Calculated properties

According to SOGGA11, VGeO4 (space group Pmmn) has a net magnetic moment μ of 0.2 μ_B/atom. According to PBEsol, MgCu2SnTe3Se (space group Cm, #8) has a lowest zone-center optical phonon frequency (negative if imaginary) of 44.31 cm^-1. At the PET-MAD-S 1.6 (machine-learned potential) level, AlB4N5 (space group I-4) shows a Voigt–Reuss–Hill shear modulus of 274.0 GPa, an E_VRH of 658.4 GPa, a C11 of 688.6 GPa, a C12 of 180.5 GPa, a C13 of 228.4 GPa and a C33 of 656.5 GPa. At the PET-OMat-S (machine-learned potential) level, Cd4MgS4Se (space group R3m, #160) shows a mean atomic volume of 26 Å³/atom.